{"formula": "SrAu2O4", "sg": "I41/a", "xc": "revPBE", "cell volume V [Å³]": 418.9, "number of atoms in the cell": 28, "volume per atom [Å³]": 14.96}
{"formula": "HfMg5", "sg": "Cmmm", "xc": "PET-MAD-S 1.6 (machine-learned potential)", "cell volume V (Z = 2) [Å³]": 264.0, "volume per atom [Å³]": 22.00}
{"formula": "LaRh3Pt2", "sg": "P6/mmm", "xc": "DFT (r2SCAN)", "cell volume V [Å³]": 107.2, "number of formula units Z": 1, "volume per atom [Å³]": 17.87}
{"formula": "disilicon hexabromide (SiBr3)", "sg": "C2/m", "xc": "CHGNet 0.3.0+D3(BJ) (machine-learned potential)", "cell volume V (16 atoms) [Å³]": 502.0}